At the dielectric-dependent PBE0 level, an a-Sc0.8Ta0.2O1.7 gate dielectric on Ge (remark: a learned potential made the glass; this method failed its lab check) shows a calculated band-gap energy of the gate insulator of 5.777 eV.